First-principles data

compound	space group	theory	result
K3Sn2HO3	P-3m1	vdW-DF3-opt2	volume of the conventional unit cell (9 atoms) 211.3 Å³; volume per atom 23.48 Å³
PdPtSi2	Pmc2_1	PBE	cell volume 121.8 Å³; number of formula units Z 2
Cd2Zn4SeTe5	P3m1	LDA	unit cell volume (Z = 1) 337.0 Å³; volume per atom 28.09 Å³
ScNiPH	P-6m2	r2SCAN	volume of the conventional unit cell (Z = 1) 45.16 Å³
Ca2AgUS5	Cmc2_1	r2SCAN	unit-cell volume 859.7 Å³; number of formula units Z 4
BiPt2Te3	P3m1	r²SCAN+rVV10	unit cell volume (Z = 1) 151.6 Å³; volume per atom 25.26 Å³
NaIn5S8	F-43m	PET-MAD-S 1.6 (machine-learned potential)	unit cell volume (Z = 4) 1316 Å³; volume per atom 23.51 Å³
BeWN2	R3m	r2SCAN	volume of the unit cell (hexagonal axes) 106.4 Å³; number of atoms in the cell 12
Cd2HgSTe2	P3m1	PBEsol+D3(BJ)	unit cell volume 180.0 Å³; number of formula units Z 1
Al2B3N5	R3m	CHGNet 0.3.0 (machine-learned potential)	volume of the conventional unit cell (hexagonal axes) 230.3 Å³; number of atoms in the cell 30
Ba4Ge3S9Cl2	P6_3	HSE06	conventional cell volume (36 atoms) 1035 Å³
delafossite copper scandium oxide	R-3m	r2SCAN	unit-cell volume (hexagonal axes) 152.4 Å³; number of formula units Z 3